Q: What does r²SCANh give for scheelite strontium tungstate?
A: The unit cell volume is 350.4 Å³, the number of formula units Z is 4 and the volume per atom is 14.60 Å³.

Q: What does PBE give for Au5CuSn6 (P-3m1)?
A: The unit cell volume (Z = 1) is 275.3 Å³ and the volume per atom is 22.94 Å³.

Q: What does PET-OMAD-S (machine-learned potential) give for ordered AlSb0.5As0.5 (F-43m)?
A: The unit cell volume is 1660 Å³, the number of atoms in the cell is 64 and the volume per atom is 25.94 Å³.

Task: estimate the PBEsol result for Hf2GaN (R-3m).
Answer: cell volume V (hexagonal axes) 180.8 Å³ and number of atoms in the cell 12

Q: What does r²SCAN+U give for BaCoInO4 (P2_1/c)?
A: The unit cell volume (28 atoms) is 368.2 Å³ and the volume per atom is 13.15 Å³.

Q: What does r²SCAN+rVV10 give for zinc-blende GeSi?
A: The unit cell volume is 169.3 Å³ and the number of formula units Z is 4.

Task: estimate the r2SCAN result for CaRhBr6 (R-3).
Answer: unit cell volume (hexagonal axes, Z = 3) 682.1 Å³

Q: What does r2SCAN give for Sr2CaY2Fe2Nb2As2N6S (I4/mmm)?
A: The cell volume V is 601.2 Å³ and the number of formula units Z is 2.

Q: What does HSE06 give for HfNbInC (P-3m1)?
A: The cell volume (8 atoms) is 132.8 Å³ and the volume per atom is 16.60 Å³.

Task: estimate the HSE06 result for CeHfO4 (P2/c).
Answer: unit cell volume (12 atoms) 151.4 Å³

Task: estimate the r2SCAN result for KNaLiLaI6 (R3).
Answer: unit-cell volume (hexagonal axes) 1252 Å³, number of formula units Z 3 and volume per atom 41.74 Å³

Q: What does r²SCAN+D3(BJ) give for W4Se5S3 (Cm)?
A: The cell volume is 470.7 Å³, the number of formula units Z is 2 and the volume per atom is 19.61 Å³.

Task: estimate the SCAN+rVV10 result for FeAl5 (P-62m) (remark: doubtful).
Answer: unit-cell volume (6 atoms) 84.54 Å³

Q: What does r2SCAN give for KLiNb2S6 (R3)?
A: The unit-cell volume (hexagonal axes) is 777.7 Å³ and the number of formula units Z is 3.

Task: estimate the PBEsol result for Sc3Si2N3O4 (I-4m2).
Answer: unit cell volume (24 atoms) 226.0 Å³

Q: What does SevenNet-l3i5 (machine-learned potential) give for Sc2N (P-3m1)?
A: The unit cell volume (Z = 1) is 49.34 Å³.

Task: estimate the r2SCAN result for TlZrF5 (P2_1/c).
Answer: unit cell volume 419.7 Å³ and number of formula units Z 4

Task: estimate the r2SCAN result for CaPbF4 (P4/mmm).
Answer: volume of the unit cell (6 atoms) 92.11 Å³ and volume per atom 15.35 Å³

Task: estimate the r²SCANh result for Cs3IO5 (Cmcm).
Answer: volume of the unit cell 793.1 Å³, number of atoms in the cell 36 and volume per atom 22.03 Å³

Q: What does r²SCAN+rVV10 give for ordered Na0.5Li0.5CuI2 (I-42m)?
A: The cell volume (16 atoms) is 501.9 Å³.

Task: estimate the SCAN result for vanadium dioxyfluoride (P1).
Answer: volume of the conventional unit cell 370.2 Å³, number of atoms in the cell 32 and volume per atom 11.57 Å³

Q: What does r2SCAN give for Ti2O3 (C2/m)?
A: The unit cell volume is 211.4 Å³, the number of formula units Z is 4 and the volume per atom is 10.57 Å³.

Task: estimate the PBE result for Zr6AlSiC4 (P-6m2).
Answer: cell volume (Z = 1) 187.5 Å³ and volume per atom 15.62 Å³

Task: estimate the rVV10 result for CTe2 (Pbcn).
Answer: conventional cell volume 403.9 Å³ and number of atoms in the cell 12